Computed values

NaCl(110) [Fm-3m]/LaFeO3(100) [Pnma] heterojunction by r²SCAN+rVV10 with HSE06 band edges → valence offset (film less substrate) -1.23 eV, conduction offset (film less substrate) 1.79 eV
Bi2Te3(0001) [R-3m]/ScAl3N4(010) [Cm] [wurtzite (11-20)] heterojunction by r²SCAN+rVV10 with HSE06 band edges → valence offset (film less substrate) 0.728 eV, conduction offset (film less substrate) -4.05 eV